Computed values

DFT (r2SCAN) predicts that TiO₂ (Fd3̄m) has a unit-cell volume (Z = 8) of 581.3 Å³.

optB88-vdW predicts that Ca₂NiPtN (P4/mmm) has a unit-cell volume (Z = 1) of 87.17 Å³ and a volume per atom of 17.43 Å³.

DFT (PBEsol) predicts that Ga₂Al₂PSbAs₂ (Pm) has a unit-cell volume (8 atoms) of 188.3 Å³.

PET-MAD-S 1.6+D3(BJ) (machine-learned potential) predicts that CsMgTlTe₂ (C2/m) has a unit-cell volume of 785.8 Å³ and a number of formula units Z of 4.